Calculated properties

| crystal | space group | case | functional | net spin moment of the cell [μB] | largest spin moment on one atom [μB] |
|---|---|---|---|---|---|
| Hg2Zn2OF6 | Fd-3m | neutral Zn vacancy, 44-atom cell | PBEsol+D3 | 1.939 | 0.344 |